DFT results

compound, space group, functional, result
Au2S4W, I-42m, optB88-vdW, unit cell volume (14 atoms) 335.6 Å³; volume per atom 23.97 Å³
GeHf4Si3, Pm-3m, GGA-PBEsol, unit cell volume 151.1 Å³; number of formula units Z 1
KMnSb, P4/nmm, GGA-PBEsol, unit cell volume 165.7 Å³; number of atoms in the cell 6
Ag2Ba5Zn5, C2/m, r²SCAN, unit cell volume 786.5 Å³; number of formula units Z 2